DFT results

At the PBEsol level, Nb₃Co₂PtSi₃ (space group P3m1) shows a unit cell volume of 140.5 Å³ and a number of formula units Z of 1.
According to PET-OMat-S (machine-learned potential), B2 nickel monoaluminide (space group Pm3̄m) has a unit cell volume (Z = 1) of 24.03 Å³.